DFT results

According to DFT-r2SCAN, Sm2Au10Al13 [I-4m2] (remark: 4f levels left out) has a calculated VBM–CBM gap of 0.00 eV.
At the DFT-r2SCAN level, orthorhombic NbZrHf<sub>6</sub> [Amm2] shows an ε′(633 nm) of -5.3 and an imaginary part of the dielectric function at 633 nm of 23.
According to DFT-r2SCAN, ScNiGa<sub>2</sub> deposited on ZnO(0001) has an energy per unit interface area of -2.94 J/m².
According to r2SCAN+rVV10, triclinic C<sub>9</sub>H<sub>6</sub>Br<sub>2</sub>Cl<sub>2</sub>N<sub>4</sub>O<sub>2</sub> [P-1] has a m<sub>e</sub>* of 4.70 m0.
According to the study of adsorption in HSE06+D4 (starting from r2SCAN's structures), the (010) face of orthorhombic In<sub>2</sub>ZnGeN<sub>4</sub> [Pna2<sub>1</sub>] has an adsorption energy ΔE_O calculated with HSE06+D4 of 2.12 eV, an adsorption energy ΔE_S calculated with HSE06+D4 of -0.58 eV and a ΔE_O* − ΔE_S* at the HSE06-D4 level of 2.69 eV.
At the DFT-PBEsol level, rhombohedral Al<sub>3</sub>BP<sub>4</sub> [R3m] shows a m<sub>e</sub>* of 0.35 m0.
According to r2SCAN+U and HSE06, tetragonal dysprosium chromate (DyCrO<sub>4</sub>) [I4<sub>1</sub>22] has a static dielectric constant of 13.2.
At the DFT-r2SCAN level, monoclinic Au<sub>4</sub>SrBa<sub>8</sub> [C2/m] shows a logarithmic derivative of the magnetic moment with respect to volume of -3.15 and an incompressibility K of 14.0 GPa.